Heusler InCu2Ti (Fm-3m, cubic), neutral Cu-on-Ti antisite, 32-atom host supercell; DFT-r2SCAN; mean radial displacement of the defect's first coordination shell (positive outward) -0.046 Å; maximum displacement of a host atom from its unrelaxed position 0.046 Å
ordered W0.75Mo0.25Se1.75Te0.25 (Pm, monoclinic), neutral Te-on-Se antisite (site 4 of 7), 24-atom host supercell; r²SCAN+D3(BJ); mean radial displacement of the defect's first coordination shell (positive outward) 0.035 Å; maximum displacement of a host atom from its unrelaxed position 0.038 Å
WTa5 (Cmmm, orthorhombic), neutral Ta monovacancy (next to 12 Ta and 2 W), 24-atom host supercell; DFT-r2SCAN (remark: doubtful: the result may have an error that comes from the set-up or the analysis); mean radial displacement of the defect's first coordination shell (positive outward) -0.043 Å
AlPd3Sr2Si4 (P-4m2, tetragonal), neutral Si-on-Pd antisite (5-fold site), 30-atom host supercell; DFT-r2SCAN; mean radial displacement of the defect's first coordination shell (positive outward) -0.049 Å; maximum displacement of a host atom from its unrelaxed position 0.152 Å
Pt3Hf5 (P6_3/mcm, hexagonal), neutral Hf monovacancy (5-fold site), 32-atom host supercell; DFT-r2SCAN; mean radial displacement of the defect's first coordination shell (positive outward) 0.110 Å; maximum displacement of a host atom from its unrelaxed position 0.168 Å
Pd2ZrSi2 (Cmc2_1, orthorhombic), neutral Si monovacancy (5-fold site), 30-atom host supercell; DFT-r2SCAN; mean radial displacement of the defect's first coordination shell (positive outward) -0.120 Å; maximum displacement of a host atom from its unrelaxed position 0.346 Å
SnYMg2N (P4/mmm, tetragonal), neutral Y monovacancy, 30-atom host supercell; DFT-r2SCAN; mean radial displacement of the defect's first coordination shell (positive outward) 0.162 Å; maximum displacement of a host atom from its unrelaxed position 0.167 Å
TaHfSe2Te2 (P-1, triclinic), neutral Se-on-Te antisite (next to 1 Hf and 2 Ta), 24-atom host supercell; r²SCAN+D3(BJ); mean radial displacement of the defect's first coordination shell (positive outward) -0.049 Å; maximum displacement of a host atom from its unrelaxed position 0.054 Å
Ba2Ag3ZnAl4 (P-4m2), neutral Zn-on-Al antisite (site 3 of 3), 30-atom cell; DFT-r2SCAN; mean radial displacement of the defect's first coordination shell (positive outward) 0.325 Å; maximum displacement of a host atom from its unrelaxed position 0.617 Å
ordered TaW0.5Mo0.5P2 (P-6m2, hexagonal), neutral Ta monovacancy, 32-atom host supercell; DFT-r2SCAN; mean radial displacement of the defect's first coordination shell (positive outward) -0.036 Å; maximum displacement of a host atom from its unrelaxed position 0.056 Å